First-principles data

Q: What does r²SCAN give for a randomly substituted solid solution of Pt0.5Pd1.5Al3 in P-3m1?
A: The mixing energy per atom (ΔE_mix) is -0.7 meV per atom, the interaction parameter Ω is -0.009 eV per shared site, the crystal density is 7.06 g/cm³ and the relative excess volume V^E/V_Vegard is 0.0 %.

Q: What does r²SCAN+rVV10 give for a randomly substituted solid solution of Zr0.857Mo0.143S2 in P-3m1?
A: The mixing energy per atom (ΔE_mix) is 28.4 meV per atom, the interaction parameter Ω is 0.696 eV per shared site, the net spin magnetic moment per atom is 0.06 μB per atom, the crystal density is 3.88 g/cm³ and the relative excess volume V^E/V_Vegard is 0.7 %.

Q: What does r²SCAN+rVV10 give for a randomly substituted solid solution of HfSe2.25S0.75 in P2_1/m?
A: The mixing energy per atom (ΔE_mix) is 7.5 meV per atom, the interaction parameter Ω is 0.053 eV per shared site, the crystal density is 6.89 g/cm³ and the relative excess volume V^E/V_Vegard is 0.6 %.

Q: What does r²SCAN+rVV10 give for a randomly substituted solid solution of In0.108Ga0.892P in F-43m?
A: The mixing energy per atom (ΔE_mix) is 9.2 meV per atom, the interaction parameter Ω is 0.191 eV per shared site, the crystal density is 4.25 g/cm³ and the relative excess volume V^E/V_Vegard is -0.1 %.

Task: estimate the r²SCAN result for a random alloy of GdTa0.125Nb0.875O4 in C2/c.
Answer: mixing energy per atom (ΔE_mix) 0.2 meV per atom, interaction parameter Ω 0.009 eV per shared site, net spin magnetic moment per atom 0.00 μB per atom, crystal density 7.09 g/cm³ and relative excess volume V^E/V_Vegard 0.0 %

Task: estimate the r²SCAN result for a randomly substituted solid solution of MnIr0.5Ga0.5 in P4/mmm.
Answer: mixing energy per atom (ΔE_mix) 10.4 meV per atom, interaction parameter Ω 0.083 eV per shared site, net spin magnetic moment per atom 0.00 μB per atom, crystal density 10.78 g/cm³ and relative excess volume V^E/V_Vegard 3.5 %

Task: estimate the r²SCAN result for a randomly substituted solid solution of Cu2Zn0.25Mg0.75SiSe4 in Pmn2_1.
Answer: mixing energy per atom (ΔE_mix) 0.6 meV per atom, interaction parameter Ω 0.027 eV per shared site, crystal density 4.82 g/cm³ and relative excess volume V^E/V_Vegard 0.0 %

Q: What does r²SCAN+rVV10 give for a random alloy of GaSb0.111P0.889 in F-43m?
A: The mixing energy per atom (ΔE_mix) is 24.0 meV per atom, the interaction parameter Ω is 0.486 eV per shared site, the crystal density is 4.40 g/cm³ and the relative excess volume V^E/V_Vegard is -0.2 %.

Q: What does r²SCAN+rVV10 give for a randomly substituted solid solution of Mo0.75Ta0.25Se2 in P6_3/mmc?
A: The mixing energy per atom (ΔE_mix) is 6.4 meV per atom, the interaction parameter Ω is 0.102 eV per shared site, the crystal density is 7.28 g/cm³ and the relative excess volume V^E/V_Vegard is -0.8 %.

Task: estimate the r²SCAN result for a randomly substituted solid solution of W0.5Fe0.5 in Im-3m.
Answer: mixing energy per atom (ΔE_mix) 190.7 meV per atom, interaction parameter Ω 0.763 eV per shared site, net spin magnetic moment per atom 1.14 μB per atom, crystal density 14.32 g/cm³ and relative excess volume V^E/V_Vegard 1.2 %

Task: estimate the r²SCAN+rVV10 result for a randomly substituted solid solution of Bi0.467Sb1.533Te3 in R-3m.
Answer: mixing energy per atom (ΔE_mix) 1.1 meV per atom, interaction parameter Ω 0.016 eV per shared site, crystal density 6.65 g/cm³ and relative excess volume V^E/V_Vegard -0.1 %

Task: estimate the r²SCAN+rVV10 result for a randomly substituted solid solution of W0.95Pt0.05Se2 in P6_3/mmc.
Answer: mixing energy per atom (ΔE_mix) 25.9 meV per atom, interaction parameter Ω 1.634 eV per shared site, net spin magnetic moment per atom 0.00 μB per atom, crystal density 9.08 g/cm³ and relative excess volume V^E/V_Vegard 0.8 %